Computed values

Crystal	Space group	Functional	Result
Y16Mg3Pd4Al	R3m	r²SCAN	volume of the conventional unit cell (hexagonal axes, 72 atoms) 1980 Å³; volume per atom 27.50 Å³
Nd2TeS2	P-3m1	r²SCAN	volume of the conventional unit cell (5 atoms) 145.8 Å³; volume per atom 29.16 Å³
Rb3YCl6	R-3	PET-MAD-S 1.6 (machine-learned potential)	volume of the conventional unit cell (hexagonal axes, Z = 3) 1069 Å³
AlN	Pmn2_1	r²SCAN	volume of the conventional unit cell 252.5 Å³; number of atoms in the cell 24